1. magnesium iridium beryllium boride (Mg₂Ir₅BeB₂) [P4/mbm]: PBEsol, quasi-harmonic to first order, at constant pressure, with the electrons' part, if any heat capacity at constant pressure at 300 K by PBEsol 218 J/(mol K)